First-principles data

| Crystal | Symmetry | Case | Method | Remark | Result | experiment |
|---|---|---|---|---|---|---|
| trigonal MgCd4ZnSe6 | P3m1 | - | GGA-PBEsol | - | elastic Debye temperature 195.4 K | - |
| tetragonal Hf5N4 | I4/m | -1.2% (110) biaxial strain | mBEEF | doubtful: the k-mesh, or the interpolation on it, may be too coarse | density of states within about 0.2 eV of the Fermi level 0.432 states/eV per atom | - |
| triclinic (C4H10N2)(C6H6O2) | P-1 | - | r2SCAN+rVV10 | - | field gradient Vzz (O) 14.7 ×10²¹ V/m²; field gradient's asymmetry (O) 0.53; quadrupole coupling size (O) 9.10 MHz; highest NQR line (O) 2.60 MHz; field gradient Vzz (N) -8.86 ×10²¹ V/m²; field gradient's asymmetry (N) 0.22 | - |
| Sr3La4O9 | Cc | - | r2SCAN shifted to the HSE06 gap | - | onset of direct absorption at 1 per μm 5.55 eV; calculated onset above band gap 0.24 eV; onset of direct absorption at 10 per μm 5.87 eV; direct absorption at 589 nm 0.00 per μm; efficiency of an ideal solar cell 0.5 μm thick by direct absorption 0.0 % | - |
| C6H8CaO7 | C2/m | - | r2SCAN+rVV10 shifted to the HSE06 gap | - | refractive index at 589 nm (at 10° from c) 1.63; refractive index at 589 nm (along b) 1.69; refractive index at 589 nm (at 28° from a) 2.31 | - |
| cubic dimagnesium silicide | - | +2% [111] uniaxial strain | HSE06 | - | lattice constant a 6.358 Å; density 1.983 g/cm³; mean distance to the nearest neighbour 2.740 Å; shortest distance from Si to its first shell of neighbours 2.740 Å; longest distance from Si to its first shell of neighbours 2.791 Å; mean transverse strain -0.331 % | unstrained Mg2Si (fluorite, Fm-3m): a = 6.39 Å (X-ray powder diffraction), density 1.94 g/cm³ (293 K) |
| amorphous Al–O (40 at.% Al and 60 at.% O) | - | Rh_Al | HSE06 | this method missed its lab check; a learned potential made the glass | standard deviation over sites of the vertical level above valence band (charge +1 to 0) 0.21 eV; standard deviation over sites of the vertical level above valence band (charge 0 to +1) 0.30 eV; standard deviation over sites of the vertical level above valence band (charge 0 to -1) 0.58 eV; standard deviation over sites of the vertical level above valence band (charge -1 to 0) 0.36 eV; standard deviation over sites of the vertical level above valence band (charge -2 to -1) 0.62 eV | - |
| Zn2MnTeO6 | C2/c | - | r2SCAN+U | - | volume 11.8 Å³/atom | - |